Calculated properties

SevenNet-0+D3(BJ) (machine-learned potential) predicts that HfPtO4 [C2/m, No. 12] has a unit cell volume of 151.6 Å³ and a number of atoms in the cell of 12.